{"formula": "InSn(BF4)F2", "sg": "C2, monoclinic", "xc": "r²SCAN+rVV10 shifted to the HSE06 gap", "n(589 nm) nearly ⊥ bc": 1.63, "refractive index at 589 nm for light polarized along b": 1.68, "refractive index at 7° from [001] at a wavelength of 589 nm": 1.71}
{"formula": "NaLi2CeSb2", "sg": "P-3m1", "xc": "r²SCAN shifted to the HSE06 gap", "ordinary-ray index of refraction at a wavelength of 589 nm": 4.40, "index of refraction for c-polarized light (589 nm)": 3.26}
{"formula": "La2ScSbO7", "sg": "Imma, orthorhombic", "xc": "r²SCAN shifted to the HSE06 gap", "a-axis refractive index at 589 nm": 2.03, "refractive index at 589 nm for light polarized along b": 2.01, "index of refraction for c-polarized light (589 nm)": 2.02}
{"formula": "K3Er2ScSe6", "sg": "C2/m, monoclinic", "xc": "r²SCAN+rVV10 shifted to the HSE06 gap", "n(589 nm, E ⊥ ab)": 2.34, "refractive index at 589 nm for light polarized along b": 2.53, "a-axis refractive index at 589 nm": 2.53}
{"formula": "TlV3O6(SeO3)2", "sg": "P63", "xc": "r²SCAN shifted to the HSE06 gap", "ordinary-ray index of refraction at a wavelength of 589 nm": 2.35, "index of refraction for c-polarized light (589 nm)": 2.05}
{"formula": "SrY4Si3O13", "sg": "P63, hexagonal", "xc": "r²SCAN shifted to the HSE06 gap", "ordinary-ray index of refraction at a wavelength of 589 nm": 1.82, "index of refraction for c-polarized light (589 nm)": 1.81}
{"formula": "CsBrF", "sg": "I4/mmm, tetragonal", "xc": "r²SCAN+rVV10 shifted to the HSE06 gap", "ordinary-ray index of refraction at a wavelength of 589 nm": 1.58, "index of refraction for c-polarized light (589 nm)": 2.24}
{"formula": "chromium monouranate (CrUO4)", "sg": "Pbcn, orthorhombic", "xc": "r²SCAN+U shifted to the HSE06 gap", "a-axis refractive index at 589 nm": 2.33, "refractive index at 589 nm for light polarized along b": 2.39, "index of refraction for c-polarized light (589 nm)": 2.28}
{"formula": "CeNbO4Cl", "sg": "C2/m, monoclinic", "xc": "r²SCAN shifted to the HSE06 gap", "refractive index at 589 nm for light polarized along b": 2.16, "RI at 589 nm (close to the ab-plane normal)": 2.28, "real part of the refractive index at 589 nm with the electric field 9° off the a axis": 2.37}
{"formula": "Bi3SBr7", "sg": "P3m1, trigonal", "xc": "r²SCAN shifted to the HSE06 gap+SOC", "ordinary-ray index of refraction at a wavelength of 589 nm": 2.94, "index of refraction for c-polarized light (589 nm)": 2.72}
{"formula": "lead monotelluride (PbTe)", "sg": "P63/mmc, hexagonal", "xc": "r²SCAN shifted to the HSE06 gap+SOC", "ordinary-ray index of refraction at a wavelength of 589 nm": 3.19, "index of refraction for c-polarized light (589 nm)": 2.84, "lab value": "PbTe (Fm-3m): refractive index 5.63 (long-wavelength electronic limit), refractive index 5.5 (infrared)"}
{"formula": "Cu2MgCr4S8", "sg": "R-3m", "xc": "r²SCAN shifted to the HSE06 gap", "ordinary-ray index of refraction at a wavelength of 589 nm": 3.54, "index of refraction for c-polarized light (589 nm)": 3.66}
{"formula": "RbTlPbO3", "sg": "P21/m, monoclinic", "xc": "r²SCAN shifted to the HSE06 gap", "real part of the refractive index at 589 nm with the electric field 40° off the a axis": 2.07, "refractive index at 45° from [001] at a wavelength of 589 nm": 2.30, "refractive index at 589 nm for light polarized along b": 2.36}
{"formula": "FrMnF4·2H2O", "sg": "C2/c, monoclinic", "xc": "r²SCAN+U shifted to the HSE06 gap", "n(589 nm, E ⊥ ab)": 1.47, "refractive index at 589 nm for light polarized along b": 1.52, "a-axis refractive index at 589 nm": 1.53}
{"formula": "Ga2TiF6", "sg": "C2/m", "xc": "r²SCAN+U+rVV10 shifted to the HSE06 gap", "refractive index at 589 nm for light polarized along b": 1.86, "refractive index at 27° from [001] at a wavelength of 589 nm": 1.87, "real part of the refractive index at 589 nm with the electric field 26° off the a axis": 2.11}
{"formula": "Ca4Bi2Te", "sg": "I-42d, tetragonal", "xc": "r²SCAN+rVV10 shifted to the HSE06 gap", "ordinary-ray index of refraction at a wavelength of 589 nm": 4.39, "index of refraction for c-polarized light (589 nm)": 4.60}